First-principles data

Q: What does HSE06 with spin–orbit coupling give for hole-type charge carriers in BiS$_2$ (space group C2/m, no. 12)?
A: The Seebeck coefficient at 300 K (doping 1e+18 per cm³) is 514 μV/K, the Seebeck coefficient at 300 K (doping 1e+19 per cm³) is 322 μV/K, the Seebeck coefficient at 300 K (doping 1e+20 per cm³) is 162 μV/K and the Seebeck coefficient at 300 K (doping 1e+21 per cm³) is 50 μV/K.